Calculated properties

V4FeRu3 (Pmmm) was studied in DFT (r2SCAN), where its total magnetic moment per atom equals 0.06 μB/atom.